Calculated properties

Crystal	Symmetry	Functional	Result
CaTi2N3	P-3m1	r²SCAN	volume of the unit cell 64.44 Å³; number of atoms in the cell 6
InAgSiSe₄	#82	r²SCAN	cell volume (Z = 2) 364.5 Å³
SnMn₂₂B₆	#225	r²SCAN	volume of the conventional unit cell 1318 Å³; number of atoms in the cell 116; volume per atom 11.36 Å³
Cd₄SbAsBr₂	#82	GGA-PBEsol	unit cell volume 514.6 Å³; number of atoms in the cell 16
BeFe₂Ti₃	#123	r²SCAN	volume of the conventional unit cell 75.84 Å³; number of formula units Z 1
SrTeO₃	#14	HSE	unit cell volume 348.0 Å³; number of formula units Z 4
Sn₄CoMn	#87	r²SCAN	volume of the unit cell (Z = 4) 485.3 Å³
ordered In₀.₂₅Al₀.₇₅P	#215	r²SCAN	unit cell volume (8 atoms) 173.8 Å³
V4Ir6AlIn	I4/mmm	r²SCAN	conventional cell volume 340.3 Å³; number of formula units Z 2
ordered Ga₀.₅In₀.₅N	#156	SevenNet-l3i5 (machine-learned potential)	conventional cell volume 55.52 Å³; number of atoms in the cell 4
Cd₇S₂Se₅	#160	MACE-MPA-0 (machine-learned potential)	conventional cell volume (hexagonal axes) 1222 Å³; number of formula units Z 3
Zn₂BeS₃	#44	GGA-PBEsol	unit cell volume 208.9 Å³; number of atoms in the cell 12
TiSn3S7Se	R3m	PET-MAD-S 1.6 (machine-learned potential)	volume of the conventional unit cell (hexagonal axes, Z = 3) 839.2 Å³
In6Se7	R-3m	r²SCAN	volume of the conventional unit cell (hexagonal axes, Z = 3) 1008 Å³
hexagonal Na₃Sb	#194	RPBE	conventional cell volume (Z = 2) 248.4 Å³; volume per atom 31.05 Å³
YPt2Ga	P63/mmc	r²SCAN	unit cell volume 149.2 Å³; number of atoms in the cell 8; volume per atom 18.65 Å³